- InNi2Tm2 (P4/mbm): r²SCAN with the coupling to phonons γ (r2SCAN) 8.13 mJ/(mol K²)